Computed values

Calculations on the 121Sb Mössbauer effect in rhombohedral C1 Hf2 Sb1 [R-3m] with r²SCAN yield a δ(Sb) relative to InSb of 0.46 mm/s, an antimony nuclear quadrupole coupling e²Qq of 7.03 mm/s, a Sb-site Vzz of -16.0 ×10²¹ V/m² and an antimony electric field gradient (EFG) asymmetry parameter of 0.00. With r2SCAN+rVV10, we obtain for rhombohedral Br6 In1 Na2 Rb1 [R3] a cell volume per atom of 32 Å³ per atom. Calculations on V3NbAl2N2 [P3m1] with GGA-PBEsol yield a density of states within about 0.2 eV of the Fermi energy of 0.608 states/eV per atom. With r²SCAN, we obtain for orthorhombic Hf4 Mo1 Ti1 [Amm2] (at 4 GPa) a d_max from Mo to its first coordination shell of 2.913 Å and a volume change of -3.101 %. With r²SCAN, we obtain for orthorhombic Hf1 Rh8 Sb2 [Immm] a hafnium 5d occupation number per atom of 2.8, a normalized first moment of the occupied Hf 5d projected density of states about EF of -2.92 eV, a rhodium 4d occupation number per atom of 8.3, a normalized first moment of the occupied Rh 4d projected density of states about EF of -2.56 eV, an antimony 5s occupation number per atom of 1.5 and a normalized first moment of the occupied Sb 5s projected density of states about EF of -10.64 eV. Calculations on tetragonal K2 Ni1 O2 S2 Sr2 [I4/mmm] (on the lattice of Sr2K2NiO2Se2) with HSE yield a net magnetization of 0.2 μ_B/atom. Calculations on orthorhombic Ba1 Se3 Ti1 [Cmc21] with r2SCAN+rVV10 yield a reflection dip wavelength λ_dip of 500 nm and a reflectance at the dip minimum of 29 %. With r²SCAN, we obtain for rhombohedral Al7 Cu2 Zr3 [R-3m] a CIELAB lightness L* of 80, an a* value of 0.00, a b* of 1 and a CIELAB chroma C* of 1. Calculations on tetragonal Ga1 Ir1 Ni1 V1 [I-4m2] with r²SCAN yield a ρλ along the worst axis of 35.7 ×10⁻¹⁶ Ω m² and a charge-current spin polarization Pj of 72 %. With r²SCAN, we obtain for Ta2Nb2GeP7 [P1] a cell volume per atom of 16 Å³ per atom. Calculations on rhombohedral Mo5 Ti2 [R-3m] with GGA-PBEsol yield a density of states within about 0.2 eV of the Fermi energy of 0.772 states/eV per atom, a modulus of rigidity (Hill average) of 80.34 GPa, a modulus of elasticity (Hill average) of 215.6 GPa, an elastic constant C11 of 324.8 GPa, an elastic constant C12 of 174.3 GPa and an elastic constant C13 of 181.2 GPa. With SevenNet-l3i5 (machine-learned potential), we obtain for tetragonal B1 Ca1 Ni3 [P4mm] a softest optical mode frequency at q = 0 (negative if unstable) of 128.4 1/cm. With HSE, we obtain for K3NO4 [Pnma] an electronic part of the relative permittivity (εel) of 2.37, a refractive index n of 1.54, a refractive index anisotropy (Δn) of 0.006, a normal-incidence reflectance below the band gap of 0.045 and an electronic polarizability of 9.15 Å³ per formula unit. With GW (G0W0@r2SCAN), we obtain for monoclinic S6 Sc1 Tm3 [C2/m] (remark: 4f levels left out) a theoretical Eg of 3.0 eV. Calculations on trigonal N3 Sc2 Y1 [P-3m1] with GGA-PBEsol yield a formation energy per atom of -2.0 eV atom⁻¹. With r²SCAN, we obtain for tetragonal Au1 Os2 Y3 [P4/mmm] (remark: doubtful: it includes the strain energy of another functional's geometry) a formation energy per atom of -0.4 eV atom⁻¹.